Y5BTe4 [I4] by r²SCAN+rVV10 => N_4d(E_F) of Y in states/(eV·Y atom) 0.68, N_2p(E_F) of B in states/(eV·B atom) 0.11, N_5s(E_F) of Te in states/(eV·Te atom) 0.005, N_5p(E_F) of Te in states/(eV·Te atom) 0.058
tetragonal PdSi3P4 [I-42m, tetragonal] by DFT (r2SCAN) => powder d_eff 17.5 pm/V, max. d_SHG (all polarizations parallel) 23.9 pm/V, Miller coefficient 0.005 pm/V